Q: What does DFT-r2SCAN give for Cu₂Ti₃Sc (P4mm, #99)?
A: The states at the Fermi level is 0.77 per eV per atom.

Task: estimate the DFT-HSE06 result for CdSiF₆ (R-3, #148) (-2% biaxial strain in the (10-10) plane).
Answer: calculated band gap 7.5 eV

Q: What does DFT-r2SCAN give for Ag₇MgSr₂ (P-4m2, #115)?
A: The resistivity times mean free path along worst axis is 16.6 ×10⁻¹⁶ Ω m².

Task: estimate the r2SCAN shifted to the HSE06 gap result for AgNbAs₂O₈ (P-3m1, #164).
Answer: onset of direct absorption at 1 per μm 4.11 eV, calculated onset above band gap 0.22 eV, onset of direct absorption at 10 per μm 4.43 eV, direct absorption at 589 nm 0.00 per μm and efficiency of an ideal solar cell 0.5 μm thick by direct absorption 0.0 %

Task: estimate the r2SCAN with HSE06 band edges result for Li substituting for Sr (Li_Sr) in ordered Sr₀.₅Ca₀.₅F₂ (R-3m, #166) (remark: further charges may be stable).
Answer: emission width at 300 K (electron capture at charge 0) 1.05 eV

Task: estimate the DSH result for ordered In₀.₂₅Ga₀.₂₅Al₀.₅N (P-42m, #111).
Answer: calculated smallest direct gap 3.503 eV

Q: What does r2SCAN+U shifted to the HSE06 gap give for MnCuSbO₆ (P4₂nm, #102)?
A: The calculated onset above band gap is 0.35 eV, the onset of direct absorption at 10 per μm is 2.28 eV, the direct absorption at 589 nm is 0.34 per μm and the efficiency of an ideal solar cell 0.5 μm thick by direct absorption is 16.4 %.

Q: What does DFT-r2SCAN give for Pd₃Ca₅ (I4/mcm, #140)?
A: The absorption of a small sphere in water (400 to 700 nm) is 34 μm²/μm³ and the absorption of a small sphere in water (700 to 1350 nm) is 7.0 μm²/μm³.

Task: estimate the DFT-r2SCAN result for Zn₁₆AuSc₂ (R3m, #160).
Answer: mean Bader charge (Sc) 1.54 e, mean Bader charge (Au) -1.00 e and mean Bader charge (Zn) -0.13 e

Q: What does DFT-r2SCAN give for SrTi4(AsO4)6 (R-3)?
A: The mean on site force constant (Sr) is 96 N/m, the mean on site force constant (Ti) is 359 N/m, the mean on site force constant (As) is 774 N/m and the mean on site force constant (O) is 276 N/m.

Task: estimate the DFT-r2SCAN result for a (101)-oriented surface of Rh₂NiY₃ (Pnma, #62) (no spin).
Answer: surface energy 1.3 J/m²

Task: estimate the r2SCAN+U result for RuNiLi₄O₆ (C2, #5).
Answer: nearest neighbours (Ni–O) 1.92 Å, nearest neighbours (Ru–O) 1.92 Å and nearest neighbours (Li–O) 2.03 Å